V-Ru-Cu compound V₄Ru₅Cu (P4/mmm, No. 123) / r2SCAN / reflectivity for light of wavelength 450 nm 65 % / reflectivity for light of wavelength 550 nm 64 % / reflectivity for light of wavelength 633 nm 63 % / reflectivity for light of wavelength 650 nm 63 %
Y₅SbTe₅ (C2/m, No. 12) / r2SCAN+rVV10 / reflectivity for light of wavelength 450 nm 32 % / reflectivity for light of wavelength 550 nm 25 % / reflectivity for light of wavelength 633 nm 22 % / reflectivity for light of wavelength 650 nm 22 %
silver scandium zirconium sulfide Ag₂ScZr₂S₆ (P-31m, No. 162) / r2SCAN / reflectivity for light of wavelength 450 nm 33 % / reflectivity for light of wavelength 550 nm 34 % / reflectivity for light of wavelength 633 nm 30 % / reflectivity for light of wavelength 650 nm 29 %
Ba3Nb2S7 (I4/mmm) / r2SCAN+rVV10 / reflectivity for light of wavelength 450 nm 34 % / reflectivity for light of wavelength 550 nm 27 % / reflectivity for light of wavelength 633 nm 23 % / reflectivity for light of wavelength 650 nm 22 %
BaLa5S8 (I-4) / r2SCAN / reflectivity for light of wavelength 450 nm 25 % / reflectivity for light of wavelength 550 nm 21 % / reflectivity for light of wavelength 633 nm 19 % / reflectivity for light of wavelength 650 nm 19 %
lanthanum rhodium antimonide La₃Rh₇Sb₄ (C2/m, No. 12) / r2SCAN / reflectivity for light of wavelength 450 nm 45 % / reflectivity for light of wavelength 550 nm 50 % / reflectivity for light of wavelength 633 nm 52 % / reflectivity for light of wavelength 650 nm 52 %
scandium iridium boride ScIrB₄ (Pbam, No. 55) / r2SCAN / reflectivity for light of wavelength 450 nm 44 % / reflectivity for light of wavelength 550 nm 41 % / reflectivity for light of wavelength 633 nm 41 % / reflectivity for light of wavelength 650 nm 41 %
ZrRhP (Pnma) / r2SCAN / reflectivity for light of wavelength 450 nm 49 % / reflectivity for light of wavelength 550 nm 50 % / reflectivity for light of wavelength 633 nm 56 % / reflectivity for light of wavelength 650 nm 56 %
lanthanum tin telluride LaSnTe (I4/mmm, No. 139) / r2SCAN+rVV10 / reflectivity for light of wavelength 450 nm 40 % / reflectivity for light of wavelength 550 nm 29 % / reflectivity for light of wavelength 633 nm 38 % / reflectivity for light of wavelength 650 nm 39 %
Sr-Y-Ag compound SrY₂Ag₂ (P4/mbm, No. 127) / r2SCAN / reflectivity for light of wavelength 450 nm 48 % / reflectivity for light of wavelength 550 nm 58 % / reflectivity for light of wavelength 633 nm 60 % / reflectivity for light of wavelength 650 nm 62 %
Zn (C2/m, No. 12) / r2SCAN / reflectivity for light of wavelength 450 nm 84 % / reflectivity for light of wavelength 550 nm 77 % / reflectivity for light of wavelength 633 nm 74 % / reflectivity for light of wavelength 650 nm 73 %
Sc2Ru2C3 (C2/m) / r2SCAN / reflectivity for light of wavelength 450 nm 46 % / reflectivity for light of wavelength 550 nm 49 % / reflectivity for light of wavelength 633 nm 49 % / reflectivity for light of wavelength 650 nm 49 %
Sc-Bi compound Sc₅Bi (Cmmm, No. 65) / r2SCAN / reflectivity for light of wavelength 450 nm 42 % / reflectivity for light of wavelength 550 nm 43 % / reflectivity for light of wavelength 633 nm 46 % / reflectivity for light of wavelength 650 nm 46 %
Ba-Mg-Ga compound BaMg₂Ga₃ (Cmcm, No. 63) / r2SCAN / reflectivity for light of wavelength 450 nm 63 % / reflectivity for light of wavelength 550 nm 61 % / reflectivity for light of wavelength 633 nm 59 % / reflectivity for light of wavelength 650 nm 59 %
Mg-Ti-Pd-Zn compound MgTiPdZn (F-43m, No. 216) / r2SCAN / reflectivity for light of wavelength 450 nm 44 % / reflectivity for light of wavelength 550 nm 47 % / reflectivity for light of wavelength 633 nm 51 % / reflectivity for light of wavelength 650 nm 52 %
gallium titanium nitride GaTi₈N₄ (I4/m, No. 87) / r2SCAN / reflectivity for light of wavelength 450 nm 48 % / reflectivity for light of wavelength 550 nm 50 % / reflectivity for light of wavelength 633 nm 51 % / reflectivity for light of wavelength 650 nm 51 %